Simulation summary

We ran r2SCAN on the (001) face of tetragonal Ca2IrLaSr [P4/mmm] (SrLa-terminated, with Ca2Ir beneath) and found that its work function is 2.67 eV.